Simulation summary

| Crystal | Symmetry | experimental value | Theory | Remark | Result |
|---|---|---|---|---|---|
| cubic caesium tantalate | - | - | HSE06 hybrid DFT | - | theoretical Eg 3.12 eV |
| ordered Mg0.8Cd0.2Se0.2S0.8 | #82 | - | r2SCAN meta-GGA | - | net spin moment 0.00 μB per atom |
| lithium fluoride (LiF) | - | - | rSCAN | doubtful | hole effective mass mh* harmonically averaged over directions 2.363 m_0 |
| Zr3O | R-3c | - | r2SCAN+rVV10 | - | largest principal plasma frequency 2.71 eV; ratio of the highest to the intermediate plasma energy ħω_p 1.5 |
| AlO2H | #58 | AlO2H (phase not stated): bulk modulus = 134 GPa | DFT (PBE) | - | B0 208 GPa |
| KLi2Ru2P2 | #139 | - | r2SCAN+rVV10 | - | net spin moment 0.10 μB per atom |
| InAl2Sb3 | #119 | - | DFT-LDA | - | conduction-band effective mass 0.05 m_0 |
| Heusler Cu2HfAl | Fm-3m | - | PBEsol with the coupling to phonons | - | Sommerfeld constant γ 3.83 mJ/(mol K²) |